DFT results

Compound & Symmetry & Method & Result \\
\hline
InAl$_3$N$_4$ & P3m1 & r²SCAN & conventional cell volume 92.98 Å³; number of atoms in the cell 8 \\
MgZnO$_2$ & R3m & rigid-ion Morse (force field) & conventional cell volume (hexagonal axes, 12 atoms) 142.6 Å³ \\
LuScRuAu & P4/nmm & PBEsol & conventional cell volume 147.1 Å³; number of formula units Z 2; volume per atom 18.39 Å³ \\
KRe$_4$As$_2$ & Cmmm & r²SCAN & conventional cell volume 282.2 Å³; number of atoms in the cell 14 \\
Sc$_4$Pd$_3$Al & P4/mmm & r²SCAN & conventional cell volume (Z = 1) 146.3 Å³ \\
BaAgSb2 & P4/nmm & r2SCAN+rVV10 & conventional cell volume 244.0 Å³; number of formula units Z 2 \\
RuFe$_2$Ni$_3$ & P4/mmm & PBEsol & conventional cell volume (6 atoms) 67.43 Å³ \\
SrNb$_2$C$_2$ & P2/m & BLYP & conventional cell volume (Z = 1) 92.33 Å³ \\
ScMn4Si2 & Cmmm & r²SCAN & conventional cell volume 204.4 Å³; number of formula units Z 2 \\
Ba2YCr3O7 & Pmmm & r2SCAN+U & conventional cell volume (13 atoms) 175.2 Å³ \\
Al2NP & P3m1 & PET-OMAD-S (machine-learned potential) & conventional cell volume (4 atoms) 59.82 Å³ \\
In3GaP2As2 & Amm2 & PBEsol & conventional cell volume 406.4 Å³; number of formula units Z 2 \\